Within evGW0@PBEsol, TlBa<sub>2</sub>IO<sub>6</sub> [R3] (using the Sr<sub>2</sub>TlIO<sub>6</sub> cell parameters) is found to have a theoretical direct gap E<sub>g</sub>,dir of 3.898 eV.
Within r²SCAN+rVV10, C<sub>4</sub>H<sub>8</sub>N<sub>2</sub>O<sub>2</sub>Se [P-1] (under uniaxial strain of -1.5% in the [010] direction) is found to have a mean atomic volume of 9.4 A^3/atom.
ScZr<sub>11</sub> intermetallic [P6/mmm] was studied in DFT-r2SCAN, where its volume-normalised absorption cross-section of a small spherical particle in water over 400–700 nm equals 13 μm²/μm³ and its volume-normalised absorption cross-section of a small spherical particle in water over 700–1350 nm equals 4.4 μm²/μm³.
3R-ZrCl<sub>2</sub> was studied in HSE06 with spin–orbit coupling, where its σ/τ at zero doping and T = 900 K equals 0.0046 ×10¹⁸ per Ω m s.
Within DFT-r2SCAN, Hf<sub>2</sub>PdPt<sub>9</sub> intermetallic [P4/mmm] is found to have an unscreened Drude plasma energy of 4.12 eV, a smallest principal value of unscreened ħω_p of 2.99 eV, a solar energy absorption of an opaque layer of 39 %, a visible light transmittance of a 10 nm film of 14 %, a hyperbolic bandwidth of 0.00 eV and an average interband dielectric loss factor ε″ over the 800–2500 nm band of 36.
Within DFT-r2SCAN, TlCu4S3 [P4/mmm] is found to have an ε″ (interband, 0.5 eV) of 2.6, an ε″ (interband, 0.75 eV) of 2.5, an ε″ (interband, 1 eV) of 3.5, an ε″ (interband, 1.25 eV) of 2.8, an ε″ (interband, 1.5 eV) of 4.3 and an ε″ (interband, 2 eV) of 3.2.
Within DFT (LDA), C13H10N4O5 [C2] (remark: doubtful: it includes the strain energy of another functional's geometry) is found to have a heat of formation of -0.27 eV atom⁻¹.
Within r²SCAN+U, rubidium copper cobalt fluoride (Rb<sub>2</sub>Cu<sub>3</sub>CoF<sub>12</sub>) [P-1] is found to have a μ_Co of 3.06 μ_B.
La3Co4Sn4 [C2/m] was studied in DFT-r2SCAN, where its La 5d contribution to N(E<sub>F</sub>) in states per eV per La atom equals 0.56, its La 4f contribution to N(E<sub>F</sub>) in states per eV per La atom equals 0.077, its Co 3d contribution to N(E<sub>F</sub>) in states per eV per Co atom equals 0.55, its Sn 5s contribution to N(E<sub>F</sub>) in states per eV per Sn atom equals 0.014 and its Sn 5p contribution to N(E<sub>F</sub>) in states per eV per Sn atom equals 0.24.
Within HSE06 with spin–orbit coupling, electron transport in ZnTi(SO₄)₃ [R3c] is found to have a Seebeck coefficient α for a doping density of 1e+18/cm³ at 300 K of -728 μV/K, a Seebeck coefficient α for a doping density of 1e+19/cm³ at 300 K of -530 μV/K, a Seebeck coefficient α for a doping density of 1e+20/cm³ at 300 K of -331 μV/K and a Seebeck coefficient α for a doping density of 1e+21/cm³ at 300 K of -133 μV/K.
Within r²SCAN+rVV10, KSbSe<sub>2</sub> [P-1] is found to have a modulus of rigidity of 11 GPa and a tensile modulus of 28 GPa.
K3NaH2O2Cl2 [Pm] was studied in DFT-r2SCAN, where its density equals 2.063 g/cm3, its mean nearest-neighbour distance equals 1.992 Å, its a-axis lattice constant equals 6.283 Å, its lattice parameter b equals 4.041 Å, its unit-cell parameter c equals 8.074 Å and its β angle of the conventional unit cell equals 105.7 deg.
Within DFT-r2SCAN, Mg2Au3Ga [P-3m1] is found to have an Au–Ga nearest-neighbor distance of 2.79 Å and a Mg–Au nearest-neighbor distance of 2.79 Å.
Measurements on Ca2Sb2O7 (Imma) find a band gap of 4.02 eV. Ca<sub>2</sub>Sb<sub>2</sub>O<sub>7</sub> [Fd-3m] was studied in DD-r²SCANH with spin-orbit coupling, where its theoretical bandgap energy equals 2.55 eV.
Within r²SCAN+rVV10, the (101) face of ZnSiSb<sub>2</sub> [I-42d] is found to have a surface ionization potential (IP) of 4.60 eV.
barium hafnium selenide (Ba<sub>4</sub>Hf<sub>3</sub>Se<sub>10</sub>) [I4/mmm] (using the Ba<sub>4</sub>Hf<sub>3</sub>S<sub>10</sub> cell parameters) was studied in DFT-PBEsol, where its theoretical bandgap energy equals 0.00 eV.